Computed values

r2SCAN gives Y6AgS4 [#63] (remark: another defect is cheaper) a formation energy of the most stable exchange antisite pair of 3.27 eV. r2SCAN gives Tc6Co5Ga [Pmma] a formation energy of the most stable exchange antisite pair of -0.07 eV. r²SCAN+rVV10 predicts that RbTh2Sb3 [P-3m1] (elements: metals) has a formation energy of the most stable exchange antisite pair of 2.29 eV. r2SCAN predicts that Co8Pt3 [#12] has a formation energy of the most stable exchange antisite pair of 0.17 eV.